Task: estimate the r2SCAN+U result for LiSr$_3$MoO$_6$ (lithium strontium molybdenum oxide) in C2/c, No. 15.
Answer: T$_C$ 9.1 K, T$_{MFA}$ 14 K, Curie–Weiss temperature 14 K, spin-wave bandwidth 16 meV, stiffness constant D in the magnon dispersion E = Dq² 27 meV Å² and exchange stiffness constant A$_{ex}$ 0.07 pJ/m

Q: What does r2SCAN+rVV10 give for Rb2MnGeS4 in Fddd?
A: The Curie–Weiss temperature is -47 K.

Q: What does DFT-r2SCAN give for the (0001) surface of BaCu2Si in R-3m (ending in half a plane of Ba over Cu)?
A: The Ba surface-atom displacement along the outward normal, referenced to the slab center is -0.25 Å.

Q: What does DFT-r2SCAN give for TiFeAl$_2$ intermetallic in P4/mmm, No. 123?
A: The calculated E$_g$ is 0.00 eV.

Task: estimate the EAM (force field) result for PtAgCu$_3$ intermetallic in R3m, No. 160.
Answer: lowest optical-branch frequency at the BZ center (negative for an imaginary mode) 46.23 cm^-1

Q: What does DFT-r2SCAN give for Na2AlSi3O8(OH) in P-1?
A: The n-type DOS effective mass is 0.50 m₀, the conduction band effective density of states N$_c$ at 300 K is 9e+18 cm^-3, the E$_{CB2}$ − E$_{CB1}$ is 2.16 eV, the hole effective mass m$_h$* is 18 m₀, the valence-band density-of-states effective mass is 18 m₀ and the effective DOS N$_v$ (T = 300 K) is 1.9e+21 cm^-3.

Q: What does r2SCAN+rVV10 shifted to the HSE06 gap give for SeSr$_2$Te in R3m, No. 160?
A: The ordinary refractive index at 589 nm is 2.40 and the n (E ∥ c, λ = 589 nm) is 2.49.

Q: What does DFT-r2SCAN give for arsenic pentaselenide in Fdd2, No. 43?
A: The compression modulus is 8 GPa.

Task: estimate the DFT-r2SCAN result for SnGe5 in P3m1 (at 6 GPa).
Answer: volume per atom 23.0 Å3/atom

Q: What does DFT-r2SCAN give for CaZn$_2$Al$_3$ intermetallic in P6/mmm, No. 191 (remark: metallic, and in good metals electrons carry most of the heat)?
A: The Pugh's ratio B/G is 2.15, the longitudinal sound velocity is 5.44 km s⁻¹, the transverse acoustic velocity is 2.92 km s⁻¹, the mean sound velocity v$_m$ is 3.26 km s⁻¹, the Debye temperature T$_D$ is 366 K and the minimum lattice thermal conductivity is 0.89 W/m·K.

Task: estimate the DFT-r2SCAN result for Zr$_2$Au intermetallic in C2/m, No. 12.
Answer: stiffness matrix element C$_{46}$ 3.7 GPa

Q: What does DFT-r2SCAN give for interstitial Ag in amorphous HfAl2O5 (mean over sites) (remark: the same calculation in HSE06 failed its lab check; a learned potential made the glass)?
A: The trap level E$_t$ − E$_v$ (3+/2+) is -0.12 eV, the trap level E$_t$ − E$_v$ (2+/1+) is 0.34 eV, the trap level E$_t$ − E$_v$ (1+/0) is 3.91 eV, the trap level E$_t$ − E$_v$ (0/1-) is 3.15 eV, the trap level E$_t$ − E$_v$ (3+/1+) is 0.11 eV and the trap level E$_t$ − E$_v$ (1+/1-) is 3.53 eV.

Task: estimate the DFT-r2SCAN result for Pd$_5$Au$_2$Al intermetallic in I4/mmm, No. 139.
Answer: plasma frequency ω$_p$ 4.16 eV, RMS Fermi velocity 3.40 ×10⁵ m/s, interconnect figure of merit ρλ 15.4 ×10⁻¹⁶ Ω m², ω$_p$,min 3.38 eV, maximum plasma frequency 4.50 eV and product of bulk resistivity and mean free path (ρ$_{0λ}$) along the optimal axis 13.1 ×10⁻¹⁶ Ω m²

Q: What does DFT-r2SCAN give for FeCu$_3$ intermetallic in P4/mmm, No. 123?
A: The shortest Cu–Cu distance is 2.52 Å and the shortest Fe–Fe distance is 2.52 Å.

Task: estimate the r2SCAN+rVV10 result for a tetragonal CuInS$_2$(101)/tetragonal CuGaSe$_2$(101) heterostructure, lattice match 2 (remark: not checked against measurements).
Answer: VBM of the film relative to the substrate -0.14 eV and CBM of the film relative to the substrate -0.36 eV

Q: What does r2SCAN+rVV10 give for Rb3ScCr2Se6 in C2/m?
A: The site-projected magnetic moment of Cr is 2.98 Bohr magnetons.

Q: What does r2SCAN+rVV10 give for a rhombohedral AgScO$_2$(01$\bar{1}$2)/cubic Si(110) stack?
A: The ideal work of separation is 2.05 J/m², the shortest film–substrate distance is 1.67 Å and the interface dipole (ID) is -1.65 eV.

Task: estimate the DFT-r2SCAN result for CaLa4Mg5 in P4/mmm.
Answer: electric field gradient V$_{zz}$ at Ca -0.76 ×10²¹ V/m², asymmetry parameter η of the Ca EFG tensor 0.00, Ca quadrupolar coupling constant C$_Q$ (absolute value) 0.746 MHz and highest Ca NQR frequency 0.160 MHz

Task: estimate the r2SCAN+U+rVV10 result for (NH$_4$)$_2$Mn(H$_2$P$_2$O$_7$)$_2$·2H$_2$O in P$\bar{1}$, No. 2.
Answer: E_above_hull 5 meV/atom and ρ$_{calc}$ 2.18 g/cm³

Task: estimate the DFT-r2SCAN result for LaMn$_2$NSi in Cmcm, No. 63.
Answer: shear elastic modulus 73.5 GPa, Young modulus 176 GPa, Poisson's ratio ν 0.20, ρ$_{calc}$ 6.02 g/cm³, bulk modulus 96.1 GPa and Ranganathan–Ostoja-Starzewski anisotropy index 0.14

Q: What does MACE-MPA-0 (machine-learned potential) give for rhombohedral germanium monotelluride?
A: The lowest optical-branch frequency at the BZ center (negative for an imaginary mode) is 109.5 cm^-1.

Task: estimate the DFT-PBEsol result for V$_5$Pt intermetallic in C2/m, No. 12.
Answer: compression modulus 225 GPa

Task: estimate the DFT-r2SCAN result for MoPd$_9$Zn$_2$ intermetallic in P4/mmm, No. 123.
Answer: Zn quadrupolar coupling constant C$_Q$ (absolute value) 0.931 MHz and highest Zn NQR frequency 0.279 MHz

Q: What does r2SCAN+rVV10 give for Rb$_2$PbZnCl$_6$ (rubidium lead zinc chloride) in R$\bar{3}$, No. 148?
A: The n-type DOS effective mass is 0.85 m₀, the conduction band effective density of states N$_c$ at 300 K is 2e+19 cm^-3, the E$_{CB2}$ − E$_{CB1}$ is 1.62 eV, the hole effective mass m$_h$* is 0.83 m₀, the valence-band density-of-states effective mass is 2.2 m₀ and the effective DOS N$_v$ (T = 300 K) is 8.3e+19 cm^-3.